DFT results

AlB2-type Ga₂Ba in P6/mmm, no. 191 was studied in the RPA on formation and cohesion (on r²SCAN's orbitals), where its cohesive energy in the random-phase approximation equals 2.95 eV/atom and its RPA formation energy equals -0.532 eV/atom. orthorhombic ordered ScSe₀.₂₅S₀.₇₅ in Cmmm, no. 65 was studied in the RPA on formation and cohesion (on r²SCAN's orbitals), where its cohesive energy in the random-phase approximation equals 5.26 eV/atom and its RPA formation energy equals -1.97 eV/atom.